DFT results

Compound & Space group & Theory & Result & experiment \\
\hline
CoPtIrO6 & P-31c & r²SCAN+U & shear modulus 63.0 GPa; Young's modulus 165 GPa; Poisson ratio 0.31; density 9.19 g/cm³; hydrostatic bulk modulus 136 GPa; universal anisotropy index 1.1 & - \\
Na2ZnGeS4 & I-4 & DFT-r2SCAN & shear modulus 10.8 GPa; Young's modulus 29.5 GPa; Poisson ratio 0.36; density 2.85 g/cm³; hydrostatic bulk modulus 31.1 GPa; universal anisotropy index 8.2 & - \\
monoclinic BiAuO$_{2}$ & P2$_{1}$/m & DFT-r2SCAN & shear modulus 21.2 GPa; Young's modulus 57.2 GPa; Poisson ratio 0.35; density 10.4 g/cm³; hydrostatic bulk modulus 59.9 GPa; universal anisotropy index 2.3 & - \\
tetragonal Ti$_{2}$PtZn$_{2}$ & I4/mmm & DFT-r2SCAN & shear modulus 80.2 GPa; Young's modulus 201 GPa; Poisson ratio 0.26; density 9.27 g/cm³; hydrostatic bulk modulus 137 GPa; universal anisotropy index 0.58 & - \\
cubic YNi$_{4}$Zn & F$\bar{4}$3m & DFT-r2SCAN & shear modulus 57.1 GPa; Young's modulus 152 GPa; Poisson ratio 0.33; density 8.05 g/cm³; hydrostatic bulk modulus 151 GPa; universal anisotropy index 0.07 & - \\
cubic AcAs & Fm$\bar{3}$m & DFT-r2SCAN & shear modulus 41 GPa; Young's modulus 101 GPa & - \\
tetragonal PuGeO$_{4}$ & I4$_{1}$/a & r²SCAN+U & shear modulus 75 GPa; Young's modulus 199 GPa & - \\
orthorhombic Sc$_{2}$PtP & Amm2 & DFT-r2SCAN & shear modulus 62.7 GPa; Young's modulus 162 GPa; Poisson ratio 0.29; density 7.25 g/cm³; hydrostatic bulk modulus 128 GPa; universal anisotropy index 0.42 & - \\
NaLiCdTe2 & P3m1 & r²SCAN+rVV10 & shear modulus 14.2 GPa; Young's modulus 36.4 GPa & - \\
Ca2SeBr2 & P-3m1 & DFT-r2SCAN & shear modulus 10 GPa; Young's modulus 24 GPa & - \\
triclinic CuZr$_{5}$S$_{10}$ & P1 & DFT-r2SCAN & shear modulus 26.6 GPa; Young's modulus 66.1 GPa; Poisson ratio 0.24; density 3.94 g/cm³; hydrostatic bulk modulus 36.8 GPa; universal anisotropy index 3.7 & - \\
YCu2In & P63/mmc & DFT-r2SCAN & shear modulus 41.9 GPa; Young's modulus 109 GPa; Poisson ratio 0.30; density 7.40 g/cm³; hydrostatic bulk modulus 91.4 GPa; universal anisotropy index 0.09 & - \\
trigonal Au$_{2}$Al$_{3}$Pb & P$\bar{3}$m1 & DFT-r2SCAN & shear modulus 25 GPa; Young's modulus 66 GPa & - \\
SrB4O7 & Pmn21 & DFT-r2SCAN & shear modulus 131 GPa; Young's modulus 310 GPa; Poisson ratio 0.18; density 4.01 g/cm³; hydrostatic bulk modulus 160 GPa; universal anisotropy index 0.06 & density 4 g/cm³ \\
monoclinic Mg$_{4}$Ag$_{5}$Au & C2/m & DFT-r2SCAN & shear modulus 25.8 GPa; Young's modulus 69.8 GPa; Poisson ratio 0.35; density 7.81 g/cm³; hydrostatic bulk modulus 80.0 GPa; universal anisotropy index 6.6 & - \\
tetragonal Hf$_{2}$Al$_{5}$Ge & P$\bar{4}$m2 & DFT-r2SCAN & shear modulus 96.5 GPa; Young's modulus 226 GPa & - \\
rhombohedral Li$_{2}$Cu$_{5}$S$_{5}$ & R$\bar{3}$m & DFT-r2SCAN & shear modulus 20 GPa; Young's modulus 55 GPa & - \\
cubic SrAg$_{3}$Ti$_{4}$O$_{12}$ & Im$\bar{3}$ & DFT-r2SCAN & shear modulus 110 GPa; Young's modulus 280 GPa; Poisson ratio 0.28; density 5.98 g/cm³; hydrostatic bulk modulus 208 GPa; universal anisotropy index 0.03 & - \\
rhombohedral PtSeS & R$\bar{3}$m & r²SCAN+rVV10 & shear modulus 24.1 GPa; Young's modulus 61.1 GPa; Poisson ratio 0.27; density 8.10 g/cm³; hydrostatic bulk modulus 27.0 GPa; universal anisotropy index 6.2 & - \\
tetragonal Zr$_{2}$SiSb$_{3}$ & P$\bar{4}$m2 & DFT-r2SCAN & shear modulus 62.0 GPa; Young's modulus 154 GPa; Poisson ratio 0.24; density 7.18 g/cm³; hydrostatic bulk modulus 101 GPa; universal anisotropy index 0.42 & - \\
orthorhombic Mo$_{2}$IrB$_{2}$ & Pnnm & DFT-PBEsol & shear modulus 157 GPa; Young's modulus 407 GPa & - \\
orthorhombic MnRh$_{4}$Zn$_{3}$ & Pmmm & DFT-r2SCAN & shear modulus 83 GPa; Young's modulus 218 GPa & - \\
NaCl-type cadmium telluride & - & r²SCAN+rVV10 & shear modulus 23.3 GPa; Young's modulus 61.5 GPa; Poisson ratio 0.32; density 7.22 g/cm³; hydrostatic bulk modulus 57.2 GPa; universal anisotropy index 0.32 & bulk modulus 68.7 GPa (6-coordinate, high-pressure phase); CdTe (F-43m): shear modulus 14.2 GPa; CdTe (cubic, F-43m): Young's modulus 36.52 GPa; CdTe (sphalerite, F-43m): density 5.8569 g/cm³ (298 K, X-ray density); CdTe (zincblende, F-43m): Poisson's ratio 0.41 \\
orthorhombic Ba$_{7}$Ge$_{6}$ & Pnma & DFT-r2SCAN & shear modulus 17.7 GPa; Young's modulus 43.7 GPa; Poisson ratio 0.24; density 5.06 g/cm³; hydrostatic bulk modulus 27.1 GPa; universal anisotropy index 0.33 & - \\